Computed values

Crystal; Symmetry; Functional; Magnetic moment per atom [μ_B/atom]
Ag3Au12Cr; P4/mmm, tetragonal; r2SCAN; 0.28